r2SCAN+rVV10 predicts that monoclinic Rb8O3Cl2 (C2/m) has a hole mass (along c) of 5.9 m_e and a hole mass (along b) of 13 m_e.